Simulation summary

alpha-titanium [P63/mmc], ε_biax = -0.8% in the (0001) plane by DFT-r2SCAN → in-plane ρλ product 13.43 10⁻¹⁶ Ω m², ρλ figure of merit for c-axis transport 10.23 10⁻¹⁶ Ω m², total energy per atom referenced to zero strain 1.439 meV atom⁻¹, average of the two in-plane principal stresses (tension taken as positive) -1.809 GPa
Ba1 I3 Na1 [R-3] by an estimate of Eu²⁺'s light (r2SCAN+U ΔSCF and a learned potential's force constants, scaled to measurement) → estimated E_em(Eu²⁺, 5d → 4f) 2.81 eV